crystal, symmetry, functional, result
CaSnSe2, "P4/mmm, #123", r2SCAN, cell volume V 107.1 Å³; number of formula units Z 1
Rb3CuAu2Cl9, P-3m1, r²SCAN+rVV10, volume of the conventional unit cell 368.7 Å³; number of formula units Z 1; volume per atom 24.58 Å³
In6WO12, "R-3, #148", MACE-MPA-0 (machine-learned potential), "volume of the unit cell (hexagonal axes, Z = 3) 733.9 Å³"
Hf2CrFeGe2, "P2_1/m, #11", r2SCAN, unit-cell volume 194.4 Å³; number of formula units Z 2
Sb2O2Se, I4/mmm, LDA, volume of the conventional unit cell 161.9 Å³; number of formula units Z 2
In5AlO4, P2/m, r2SCAN, unit cell volume 1028 Å³; number of formula units Z 6
LuIn3, "Pm-3m, #221", r2SCAN, unit-cell volume (4 atoms) 94.91 Å³
TaNbRu5Pt, "Pmm2, #25", PET-OMat-S (machine-learned potential), conventional cell volume (8 atoms) 119.6 Å³
rhombohedral Ba2BiTaO6, -, LDA, "cell volume V (hexagonal axes, Z = 3) 454.7 Å³"
Cu2SiS3, "Cmc2_1, #36", vdW-DF, unit-cell volume (24 atoms) 464.2 Å³; volume per atom 19.34 Å³
CaBr2F8, I422, r²SCAN+rVV10, cell volume V (22 atoms) 334.8 Å³; volume per atom 15.22 Å³
Mg5CuNi2O8, P4/mmm, MACE-MPA-0 (machine-learned potential), unit cell volume 153.9 Å³; number of formula units Z 1